MACE-MPA-0 (machine-learned potential) predicts that Al$_{3}$Cu (space group Pm$\bar{3}$m) has a cell volume V of 59.95 Å³, a number of formula units Z of 1 and a volume per atom of 14.99 Å³.
r2SCAN predicts that cubic TaPb$_{2}$ScO$_{6}$ has a cell volume V (40 atoms) of 536.4 Å³ and a volume per atom of 13.41 Å³.
PBE predicts that WTeMoO9 (space group P3m1) has a cell volume V (12 atoms) of 165.7 Å³.
PBE predicts that Co2TmSi2 (space group I4/mmm) has a cell volume V of 145.9 Å³ and a number of atoms in the cell of 10.
r2SCAN+rVV10 gives Y5Sn3 (space group P63/mcm) a cell volume V of 452.8 Å³, a number of atoms in the cell of 16 and a volume per atom of 28.30 Å³.
r2SCAN gives Pd$_{7}$Ti (space group I4/mmm) a cell volume V of 237.7 Å³ and a number of atoms in the cell of 16.
LAK predicts that Al$_{3}$NAs$_{2}$ (space group I$\bar{4}$m2) has a cell volume V of 217.8 Å³ and a number of formula units Z of 2.
r2SCAN gives LuYO$_{3}$ (space group R$\bar{3}$) a cell volume V (hexagonal axes, Z = 6) of 422.0 Å³ and a volume per atom of 14.07 Å³.
PBE gives Ta3NbC4 (space group Cmmm) a cell volume V of 179.8 Å³ and a number of formula units Z of 2.
optB86b-vdW gives SrN$_{2}$O$_{6}$ (space group Pa$\bar{3}$) a cell volume V of 465.8 Å³ and a number of atoms in the cell of 36.
r2SCAN+rVV10 predicts that Sb$_{2}$TeBr (space group R$\bar{3}$m) has a cell volume V (hexagonal axes, Z = 6) of 797.3 Å³.
r2SCAN gives WTmC$_{2}$ (space group Pnma) a cell volume V of 201.3 Å³ and a number of atoms in the cell of 16.
MACE-MPA-0 (machine-learned potential) gives CrCu$_{2}$O$_{4}$ (space group C2/c) a cell volume V (28 atoms) of 291.1 Å³ and a volume per atom of 10.40 Å³.
SG4 gives Ca$_{6}$Ge$_{2}$O (space group Fm$\bar{3}$m) a cell volume V of 864.7 Å³ and a number of formula units Z of 4.
PBEsol gives BaPdH3 (space group P4/mbm) a cell volume V (Z = 2) of 124.5 Å³ and a volume per atom of 12.45 Å³.
PET-OMAD-S (machine-learned potential) gives In4P3As (space group Amm2) a cell volume V of 417.5 Å³, a number of atoms in the cell of 16 and a volume per atom of 26.09 Å³.